First-principles data

formula	space group	functional	average volume per atom [Å³ per atom]
hexagonal Ta4ZnGaC2	P-6m2	DFT (r2SCAN)	14